formula  symmetry  functional  result
tetragonal calcium titanate  -  rigid-ion Morse (force field)  unit cell volume (Z = 4) 225.7 Å³; volume per atom 11.28 Å³
Hg2Cd5SeTe6  No. 44  Stillinger-Weber (force field)  cell volume V 921.9 Å³; number of atoms in the cell 28
NiSc3C4  No. 71  r²SCAN  volume of the conventional unit cell 177.6 Å³; number of formula units Z 2
tantala  No. 55  r²SCAN  conventional cell volume (14 atoms) 242.1 Å³; volume per atom 17.29 Å³
ScInN2  Pmmn  GGA-PBE  unit cell volume (8 atoms) 98.36 Å³
BiCuRb2F6  No. 123  GGA-PBE  cell volume V 200.0 Å³; number of formula units Z 1
GaIn5N2As4  No. 8  GGA-PBEsol  unit cell volume 540.1 Å³; number of formula units Z 2
AuLa2LiO2Te2  No. 115  GGA-PBEsol  volume of the unit cell 167.0 Å³; number of atoms in the cell 8
Sn3In2Pd3  No. 166  WC  unit cell volume (hexagonal axes) 487.3 Å³; number of atoms in the cell 24
CaHfB2O6  No. 148  PBE0  unit cell volume (hexagonal axes) 339.0 Å³; number of atoms in the cell 30
copper  No. 225  PBE+D3  cell volume V 45.06 Å³; number of atoms in the cell 4
Os6TiTa2Mg3  No. 65  r²SCAN  unit cell volume (Z = 2) 365.8 Å³